Simulation summary

BaMoO3 in Pn-3 by r²SCAN → cell volume V (60 atoms) 872.4 Å³, volume per atom 14.54 Å³
Mg2Ga6Al in Amm2 by r²SCAN → cell volume (18 atoms) 327.8 Å³, volume per atom 18.21 Å³
KNa2SbO4 in I-42m by LDA → unit-cell volume 242.9 Å³, number of formula units Z 2, volume per atom 15.18 Å³
Mg14CdZnO16 in Pmmm by r²SCAN → unit cell volume 308.2 Å³, number of formula units Z 1
Hg2PI in R3m by PBEsol → cell volume V (hexagonal axes) 375.0 Å³, number of atoms in the cell 12
Ga2SiO in Fdd2 by PBEsol → unit-cell volume (32 atoms) 528.1 Å³
GeS2 in P6222 by PBEsol → cell volume V (9 atoms) 258.4 Å³
KYTi2O6 in P4/mmm by PBE → cell volume V 118.2 Å³, number of atoms in the cell 10
gamma′-Ni3Al in Pm-3m by PBE → cell volume 45.35 Å³, number of atoms in the cell 4
LuCuGe in P63mc by PBE → unit cell volume (6 atoms) 108.4 Å³
CoZn5 in R32 by SevenNet-l3i5 (machine-learned potential) → conventional cell volume (hexagonal axes, 18 atoms) 246.0 Å³
MgZn4O5 in I-4 by r2SCAN+rVV10 → unit cell volume 234.6 Å³, number of formula units Z 2